Computed values

[r2SCAN+rVV10] CdBaPo2 (112) surface (space group Pnma): surface energy = 0.49 J/m²
[DFT (r2SCAN)] SnAlCuSe4 (001) surface (space group I-4) (remark: may be polar): surface energy = 0.38 J/m²